Compound; Space group; Method; Remark; Result
rhombohedral aluminum (Al); R-3m; PBEsol; doubtful: two programs disagree under PBEsol; "volume of the conventional unit cell (hexagonal axes) 834.6 Å³; number of atoms in the cell 36"
bcc lithium; -; CHGNet 0.3.0 (machine-learned potential); -; unit cell volume (2 atoms) 39.56 Å³
monoclinic AgAl3As2Te2; Pm; r2SCAN+rVV10; -; "unit cell volume 209.4 Å³; number of formula units Z 1"
cubic Pt7Pd; Fm-3m; GFN1-xTB (tight binding); -; cell volume V (Z = 4) 547.3 Å³
anatase titanium dioxide; I41/amd; PBEsol; -; cell volume (12 atoms) 135.8 Å³
AcCuOTe; P4/nmm; r2SCAN+D3(BJ)-ATM; -; unit cell volume (Z = 2) 172.2 Å³
LiAlSnSiN4; I-4; r²SCAN; -; "unit cell volume 178.6 Å³; number of atoms in the cell 16"
orthorhombic NaMgAsO4; Pnma; r²SCAN; -; "unit-cell volume 334.0 Å³; number of atoms in the cell 28; volume per atom 11.93 Å³"
Dy3Ir2Ni3; P63/mmc; PBE; -; "cell volume (Z = 2) 280.8 Å³; volume per atom 17.55 Å³"
orthorhombic Ba3GeS5; Pnma; r²SCAN; -; volume of the conventional unit cell (36 atoms) 1019 Å³
VOBr2; Ama2; r2SCAN+U; -; "conventional cell volume 360.6 Å³; number of atoms in the cell 16"
TlLiHgTe2; I-4m2; HSE06; -; "unit cell volume 303.8 Å³; number of atoms in the cell 10"
γ-sodium aluminate; -; PBEsol; -; "unit cell volume (Z = 4) 201.5 Å³; volume per atom 12.59 Å³"
rhombohedral chromium(III) telluride (Cr2Te3); R-3; PET-OMat-S (machine-learned potential); -; unit cell volume (hexagonal axes, 30 atoms) 760.2 Å³
triclinic Ag8Hg16In7RuSe32; P1; r2SCAN+rVV10; -; "volume of the unit cell 1785 Å³; number of atoms in the cell 64; volume per atom 27.89 Å³"
orthorhombic ScNbRu2Si2; Pmn21; PBE; -; cell volume V (Z = 2) 185.2 Å³
cubic Nb6CoCu; Pm-3; PBEsol; -; "unit-cell volume 127.8 Å³; number of formula units Z 1"
rhombohedral K2LiOs2O6; R-3; MACE-MPA-0 (machine-learned potential); -; "volume of the unit cell (hexagonal axes) 463.4 Å³; number of atoms in the cell 33; volume per atom 14.04 Å³"
monoclinic strontium metasilicate (SrSiO3); C2/c; r²SCAN; -; "unit cell volume 552.4 Å³; number of atoms in the cell 40; volume per atom 13.81 Å³"
rhombohedral TlIn; R-3m; revPBE; -; "unit cell volume (hexagonal axes, Z = 3) 183.8 Å³; volume per atom 30.63 Å³"
orthorhombic metaarsenous acid (HAsO2); Pna21; r2SCAN+rVV10; -; "conventional cell volume 197.3 Å³; number of formula units Z 4"
trigonal discandium carbide (Sc2C); P-3m1; LDA; -; "volume of the unit cell 51.00 Å³; number of formula units Z 1"
Ti2GeC; R3m; r2SCAN-L; -; "cell volume V (hexagonal axes) 161.0 Å³; number of atoms in the cell 12; volume per atom 13.41 Å³"
monoclinic ZnAu2F8; C2/m; r2SCAN+rVV10; -; unit cell volume (22 atoms) 295.5 Å³
monoclinic KCo2F6; C2/m; r2SCAN+U; -; unit cell volume (36 atoms) 549.0 Å³
tetragonal Sc2Hf2Os3Pt; P4/mmm; r²SCAN; -; "volume of the conventional unit cell (8 atoms) 136.0 Å³; volume per atom 17.00 Å³"
cubic BaTlO3; Pm-3m; r2SCAN-L; -; "volume of the conventional unit cell 80.24 Å³; number of formula units Z 1; volume per atom 16.05 Å³"
orthorhombic Mg2(BO3)F; Pnma; r²SCAN; -; unit-cell volume (28 atoms) 271.3 Å³
cubic ZrNb3N4; Pm-3m; SevenNet-0 (machine-learned potential); -; volume of the unit cell (Z = 1) 91.40 Å³
CuZnP; F-43m; r²SCAN; -; "conventional cell volume 178.3 Å³; number of formula units Z 4"
tetragonal CdGe4Se5; I4/mmm; LDA; -; unit-cell volume (20 atoms) 437.0 Å³
orthorhombic LiMgLaPd2; F222; r2SCAN+SOC; -; "unit cell volume 408.5 Å³; number of atoms in the cell 20"